{"compound": "SbPCl10", "space_group": "P4/n, #85", "method": "r²SCAN+D4", "conventional cell volume (24 atoms) [Å³]": 679.4}